DFT results

At the Boltzmann equation in r2SCAN+U, with Mo's mass set to 118.7 level, Mg<sub>2</sub>Mo<sub>3</sub>O<sub>8</sub> (P6<sub>3</sub>mc, no. 186) (temperature: 300, mass of: Mo, mass: 118.7) shows a directionally averaged κ<sub>L</sub> at room temperature from the r2SCAN+U phonon BTE with one element's mass altered of 18.42 W/m-K, a maximum directional κ<sub>lat</sub> at room temperature from the phonon BTE with r²SCAN+U force constants and an artificial mass for one element of 21.96 W/m-K, a r2SCAN+U BTE phonon thermal conductivity κ<sub>ph</sub> in the direction of poorest heat conduction at room temperature, with one element's atomic mass changed of 11.34 W/m-K, a max/min anisotropy of κ<sub>lat</sub> at room temperature from the r2SCAN+U phonon BTE with mass substitution on one element of 1.94, an average κ<sub>L</sub> without isotope scattering at room temperature (r2SCAN+U BTE, one element's mass changed) of 19.52 W/m-K and a mean relative phonon linewidth at room temperature (BTE, r2SCAN+U, one element's mass changed) of 0.84 %.